Calculated properties

Formula  Space group  Theory  Result
tetragonal CaPd<sub>2</sub>Sb<sub>2</sub>  I4/mmm  r²SCAN  nearest neighbours (Pd–Sb) 2.65 Å; nearest neighbours (Ca–Sb) 3.51 Å
Sc5HfIn3  P63/mcm  r²SCAN  nearest neighbours (Sc–In) 2.89 Å; nearest neighbours (Hf–Hf) 3.12 Å; nearest neighbours (Sc–Sc) 3.12 Å
PtSnO4  I41md  r²SCAN  nearest neighbours (Pt–O) 2.00 Å; nearest neighbours (Sn–O) 2.03 Å
C14H13N5O5  P-1  r2SCAN+rVV10  nearest neighbours (C–C) 1.37 Å
orthorhombic Sr<sub>2</sub>Rh<sub>3</sub>Ir<sub>2</sub>B<sub>4</sub>  Fmmm  r²SCAN  nearest neighbours (Ir–B) 2.12 Å; nearest neighbours (Rh–B) 2.20 Å; nearest neighbours (Sr–B) 3.05 Å
orthorhombic TaIrCu  Imm2  r²SCAN  nearest neighbours (Ir–Cu) 2.70 Å; nearest neighbours (Ta–Cu) 2.70 Å
trigonal Cm<sub>2</sub>GeBr<sub>2</sub>  P-3m1  r2SCAN+rVV10  nearest neighbours (Cm–Ge) 2.93 Å; nearest neighbours (Cm–Br) 3.01 Å
hexagonal La<sub>3</sub>AgIn<sub>3</sub>Ge<sub>2</sub>  P-62m  r²SCAN  nearest neighbours (Ag–In) 2.93 Å; nearest neighbours (In–Ge) 2.96 Å; nearest neighbours (La–Ag) 3.15 Å
hexagonal ordered Ba<sub>0.5</sub>Sr<sub>0.5</sub>NiO<sub>3</sub>  P-6m2  r2SCAN+U  nearest neighbours (Ni–O) 1.86 Å; nearest neighbours (Ba–O) 2.77 Å; nearest neighbours (Sr–O) 2.77 Å
tetragonal LaOTeSe<sub>2</sub>  P4/nmm  r²SCAN  nearest neighbours (La–O) 2.41 Å; nearest neighbours (Te–Se) 2.55 Å
monoclinic CoSn<sub>4</sub>Bi  C2/c  r²SCAN  nearest neighbours (Co–Sn) 2.64 Å; nearest neighbours (Sn–Bi) 3.19 Å
orthorhombic Mg<sub>6</sub>ZnSb  Amm2  r²SCAN  nearest neighbours (Mg–Zn) 2.86 Å; nearest neighbours (Mg–Mg) 2.98 Å; nearest neighbours (Mg–Sb) 3.07 Å
orthorhombic YbH<sub>2</sub>  -  r²SCAN  nearest neighbours (Yb–H) 2.19 Å
monoclinic AcCoSbO<sub>6</sub>  C2  r2SCAN+U  nearest neighbours (Co–O) 1.85 Å; nearest neighbours (Sb–O) 1.98 Å; nearest neighbours (Ac–O) 2.52 Å
hexagonal SrMgZn<sub>2</sub>  P6<sub>3</sub>/mmc  r²SCAN  nearest neighbours (Mg–Zn) 2.70 Å; nearest neighbours (Sr–Zn) 3.27 Å
monoclinic K<sub>2</sub>CdP<sub>2</sub>O<sub>6</sub>  C2/m  r²SCAN  nearest neighbours (P–O) 1.53 Å; nearest neighbours (Cd–O) 2.28 Å; nearest neighbours (K–O) 2.78 Å